DFT results

At the PBEsol+U+V (each end's U and V by linear response) level, LiFe(SO4)F (C2/c) (element: Li) shows an average potential vs. Li metal for complete Li removal, calculated with PBEsol+U+V of 4.18 V.
At the r2SCAN+U shifted to the HSE06 gap level, Fr2Fe3F8 (C2/m) shows a refractive index at 589 nm for light polarized at 33° to a of 1.54, a refractive index n for 589 nm light polarised at 14° to the c axis of 1.55 and an index of refraction for b-polarized light (589 nm) of 1.55.